DFT results

We ran DFT (r2SCAN) on CaGd2Al4SiO12 (space group I4_1/acd, tetragonal) and found that its volume of the unit cell (Z = 8) is 1744 Å³ and its volume per atom is 10.90 Å³.
When Sr8Pd (space group Fm-3m, cubic) is calculated with DFT (PBEsol), the volume of the unit cell is 1709 Å³, the number of formula units Z is 4 and the volume per atom is 47.46 Å³.
We ran DFT (r2SCAN) on Sc11TiO16 (space group I4/mmm, tetragonal) and found that its volume of the unit cell is 635.6 Å³ and its number of atoms in the cell is 56.
When Cu3W2Re2O12 (space group C2/m) is calculated with DFT (r2SCAN), the volume of the unit cell is 412.7 Å³, the number of atoms in the cell is 38 and the volume per atom is 10.86 Å³.
We ran DFT (PBE) on HfSiO4 (space group F-43m, cubic) and found that its volume of the unit cell is 554.3 Å³, its number of atoms in the cell is 24 and its volume per atom is 23.09 Å³.
When AgAuS (space group Cc) is calculated with r2SCAN+rVV10, the volume of the unit cell (24 atoms) is 473.3 Å³.
When CeIn2 (space group Cmmm, orthorhombic) is calculated with hybrid DFT (HSE06), the volume of the unit cell is 163.6 Å³, the number of formula units Z is 2 and the volume per atom is 27.27 Å³.
When α-FeB2O4 is calculated with DFT (r2SCAN), the volume of the unit cell (56 atoms) is 457.5 Å³.